{"formula": "Sn2Ti", "sg": "Fddd", "xc": "PBEsol", "formation energy [eV per atom]": -0.32}
{"formula": "Ge6SSe2Te3", "sg": "C2", "case": "on the lattice of Sn6Se2Te3S", "xc": "TASK", "calculated band gap [eV]": 0.93}
{"formula": "AsYZr", "sg": "P4/nmm", "xc": "r2SCAN", "interband ε2 (3 eV)": 12, "interband ε2 (5 eV)": 8.5}
{"formula": "AsPd3", "sg": "P1", "case": "neutral As monovacancy (VAs), 32-atom cell, Pd-rich", "xc": "r2SCAN", "formation energy [eV]": 0.81}
{"formula": "ordered Ag2CdSnTe3.75Se0.25", "sg": "Cm", "xc": "optB86b-vdW", "calculated gap between filled and empty levels [eV]": 0.000}
{"formula": "InLiNbRh", "sg": "F-43m", "xc": "r2SCAN", "energy above hull [meV/atom]": 0.0, "cohesive energy [eV/atom]": 4.41, "density [g/cm³]": 8.39}
{"formula": "Ir2Pt", "sg": "Immm", "xc": "SG4", "volume [Å³ per atom]": 14.3}
{"formula": "NaCuNi3O8", "sg": "P21/m", "xc": "r2SCAN+U", "calculated band gap [eV]": 0.60}
{"formula": "ordered GaAs0.5Sb0.5", "sg": "Cm", "case": "-3% uniaxial strain along [100]", "observed": "unstrained GaAs0.5Sb0.5 (alloy, F-43m): band gap = 0.81 eV", "xc": "CAM-B3LYP", "calculated smallest direct gap [eV]": 2.979}
{"formula": "O6Rb8Sn", "sg": "P6_3cm", "xc": "r2SCAN+rVV10", "energy above hull [meV/atom]": 24, "cohesive energy [eV/atom]": 3.24, "density [g/cm³]": 4.19, "formation energy with spin-orbit coupling [eV/atom]": -1.430}
{"formula": "BaIn5Pd", "sg": "P4/mmm", "xc": "r2SCAN", "colour CIELAB (L*)": 87, "colour CIELAB (a*)": 2, "colour CIELAB (b*)": 4, "colour CIELAB (C*)": 4}
{"formula": "Cu2Rh3Sb", "sg": "P-3m1", "xc": "r2SCAN", "bulk modulus [GPa]": 201}